First-principles data

Task: estimate the DFT (PBEsol) result for AlTa2Zr3C2 (P3m1).
Answer: conventional cell volume (8 atoms) 129.6 Å³